Computed values

| Crystal | Symmetry | Case | Method | Work function Φ [eV] |
|---|---|---|---|---|
| (103) tetragonal intermetallic Ta3PdCu surface | I4mm | outermost layer Cu, subsurface Pd | r²SCAN | 4.5 |
| (10-10) CaCu5-type LaCo5 surface | - | outermost layer Co, subsurface 2 Co | r²SCAN | 4.8 |
| monoclinic BaPt2Sb2 (barium platinum antimonide) | C2/m | (110) slab, 4.8 Å thick | r2SCAN+rVV10+SOC | 3.2 |
| (100) monoclinic TiSeI surface | P21/c | - | r2SCAN+rVV10 | 4.6 |
| Sc3Pd2In3 | P-62m | (10-10) surface, 19.2 Å film | OFR2 | 3.6 |
| Zr2GeSiTe2 | P-4m2 | (001) surface | GGA-PBEsol | 4.7 |
| (01-18) rhombohedral intermetallic Co3Cu5 surface | R-3m | - | r²SCAN | 4.9 |
| trigonal Ta2N (tantalum nitride) | P-3m1 | (01-13) slab | r²SCAN | 4.0 |
| tetragonal YFe2Si2 (yttrium iron silicide) | I4/mmm | (103) slab | r²SCAN | 3.9 |
| (331) D03 Ta3W surface | - | - | r²SCAN | 4.3 |
| Mg3NiGa3 | C2/m | (113) surface, no spin | r²SCAN | 4.0 |
| tetragonal DyCu2Ge2 (dysprosium copper germanide) | I4/mmm | (001) slab, outermost layer Ge, subsurface 2 Cu | r²SCAN | 4.7 |
| orthorhombic Cu2HgSnSe4 (copper mercury tin selenide) | Pmn21 | (100) slab, outermost layer Cu2Se2, subsurface HgSnSe2 | r2SCAN+rVV10 | 5.5 |
| (110) Heusler Fe2TiGa surface | - | - | r²SCAN | 4.3 |
| (102) orthorhombic intermetallic Sc2NiCuGa4 surface | Amm2 | outermost layer half a layer of Sc, subsurface Sc and Ga | r²SCAN | 3.1 |
| (100) orthorhombic intermetallic Zr2Sn surface | Pnma | outermost layer Zr, subsurface Zr and Sn | r²SCAN | 3.6 |